DFT results

Task: estimate the DFT (r2SCAN) result for neutral Vac_F in trigonal InMnVF6 in P312, No. 149 (27-atom supercell, referenced to the pure elements) (remark: doubtful: the cells may be in different spin or electronic states, so their differences needn't come from the stated change).
Answer: defect formation enthalpy ΔH_f 4.45 eV

Q: What does DFT (r2SCAN) give for neutral V_C (next to 6 Ta) in trigonal ordered Ta1.5Nb1.5WC2 in P3m1, No. 156 (48-atom supercell, referenced to the pure elements)?
A: The defect formation enthalpy ΔH_f is 3.20 eV.

Task: estimate the PET-OMAD-S (machine-learned potential) result for neutral V_Ir (next to 12 Ir) in cubic ZrIr7 in Fm-3m, No. 225 (32-atom cell, Ir-rich growth conditions).
Answer: defect formation enthalpy ΔH_f 2.63 eV

Q: What does r2SCAN+rVV10 give for neutral Mn_i in monoclinic sodium manganese silicate in Pc, No. 7 (32-atom supercell, referenced to the pure elements) (remark: doubtful: it includes the strain energy of another functional's geometry)?
A: The defect formation enthalpy ΔH_f is 4.29 eV.

Q: What does MACE-MPA-0 (machine-learned potential) give for neutral V_Ta (next to 4 Ta and 4 W) in tetragonal Ta3W in P4/mmm, No. 123 (32-atom cell, W-rich growth conditions)?
A: The defect formation enthalpy ΔH_f is 3.74 eV.

Q: What does DFT (r2SCAN) give for neutral V_O in rhombohedral Be2(BO3)F in R-3c, No. 167 (O-rich)?
A: The defect formation enthalpy ΔH_f is 7.37 eV.

Task: estimate the hybrid DFT (HSE06) result for a neutral N-on-C antisite in PbC2N2S2 in C2/c (28-atom cell, from the pure elements).
Answer: defect formation enthalpy ΔH_f 1.37 eV

Q: What does DFT (r2SCAN) give for neutral V_O in triclinic Ca2PbZrO6 in P-1, No. 2 (O-rich)?
A: The defect formation enthalpy ΔH_f is 2.47 eV.

Q: What does PET-OMAD-S (machine-learned potential) give for a neutral N-on-S antisite in Sc4SnN2S in P-6m2 (32-atom cell, from the pure elements)?
A: The defect formation enthalpy ΔH_f is 1.51 eV.

Task: estimate the r2SCAN+D3(BJ) result for neutral V_Sn in rhombohedral Cd3Sn3WO12 in R3, No. 146 (38-atom supercell, referenced to the pure elements).
Answer: defect formation enthalpy ΔH_f 10.90 eV

Task: estimate the hybrid DFT (HSE06) result for a neutral Ba vacancy in Ba2AgGa4Ge3 in P-4m2 (30-atom cell, from the pure elements) (remark: doubtful: it includes the strain energy of another functional's geometry).
Answer: defect formation enthalpy ΔH_f 2.79 eV

Task: estimate the r2SCAN+SOC result for neutral V_Pt (next to 5 Al, 3 Cu and 3 Pt) in trigonal Pt4Cu3Al3 in P3m1, No. 156 (30-atom supercell, referenced to the pure elements).
Answer: defect formation enthalpy ΔH_f 2.33 eV

Task: estimate the PET-OMat-S (machine-learned potential) result for neutral W_Ru in cubic WRuGe2 in Fm-3m, No. 225 (32-atom supercell, referenced to the pure elements).
Answer: defect formation enthalpy ΔH_f 0.59 eV

Task: estimate the r2SCAN+SOC result for neutral C_i in orthorhombic NbTi5Si6 in Immm, No. 71 (24-atom supercell, referenced to the pure elements) (remark: doubtful: it includes the strain energy of another functional's geometry).
Answer: defect formation enthalpy ΔH_f 1.66 eV

Task: estimate the MACE-MPA-0 (machine-learned potential) result for neutral V_N in rhombohedral Hf2CN in R3m, No. 160 (28-atom supercell, referenced to the pure elements).
Answer: defect formation enthalpy ΔH_f 3.88 eV

Task: estimate the DFT-PBEsol result for neutral V_Nb (site 2 of 3) in rhombohedral Zr2Nb5C3 in R-3m, No. 166 (40-atom supercell, referenced to the pure elements).
Answer: defect formation enthalpy ΔH_f 3.42 eV

Q: What does DFT (r2SCAN) give for neutral V_Al in YAG (YAG) (24d (0.38, 0, 0.25), Al-rich chemical potentials)?
A: The defect formation enthalpy ΔH_f is 12.28 eV.

Task: estimate the r2SCAN+SOC result for a neutral In vacancy (next to 1 N) in In4NP3 in Pmm2 (32-atom cell, from the pure elements).
Answer: defect formation enthalpy ΔH_f 4.71 eV

Task: estimate the DFT (r2SCAN) result for neutral Ta_Ti (site 3 of 3) in rhombohedral Ti3TaWC5 in R3m, No. 160 (40-atom supercell, referenced to the pure elements).
Answer: defect formation enthalpy ΔH_f 0.77 eV

Task: estimate the DFT (r2SCAN) result for neutral V_Ba in tetragonal Ba2Nb5O9 in P4/mmm, No. 123 (Ba-rich).
Answer: defect formation enthalpy ΔH_f 3.60 eV

Task: estimate the r2SCAN+SOC result for neutral V_Sn in tetragonal Sr3Ru4Sn4 in I-42m, No. 121 (33-atom supercell, referenced to the pure elements) (remark: doubtful: it includes the strain energy of another functional's geometry).
Answer: defect formation enthalpy ΔH_f 3.02 eV

Q: What does TM give for neutral He_i in TlSe-type In0.5Ga0.5Se (32-atom supercell, referenced to the pure elements) (remark: doubtful: it includes the strain energy of another functional's geometry)?
A: The defect formation enthalpy ΔH_f is 0.67 eV.

Task: estimate the DFT-PBEsol result for neutral V_Zn (4-fold site) in orthorhombic Sr2Zn3O5 in Immm, No. 71 (50-atom supercell, referenced to the pure elements).
Answer: defect formation enthalpy ΔH_f 2.88 eV

Task: estimate the DFT (r2SCAN) result for a neutral Ba vacancy in BaGd2O4 in Pnma (Ba-rich).
Answer: defect formation enthalpy ΔH_f 7.69 eV